With the study of a defect (r²SCAN, along one configuration coordinate), we obtain for lead on the bismuth site in bismuth tungsten oxide Bi14WO24 (space group P1, No. 1) a defect's Huang-Rhys factor of 18.6 and a room-temperature width of the acceptor's emission band of 0.591 eV.